Computed values

formula & space group & functional & Seebeck coefficient with 10¹⁹ electrons per cm³ at 600 K by AMSET [μV/K] & rate at which polar phonons scatter electrons in the pure crystal at 600 K [per ps] & share of polar phonons in the pure crystal's scattering of electrons at 600 K [%] \\
\hline
Cu2SiSe3 & Cc & AMSET without the carriers' screening of phonons (r2SCAN's bands fitted to HSE06's, with spin-orbit coupling) & -176 & 23.8 & 87 \\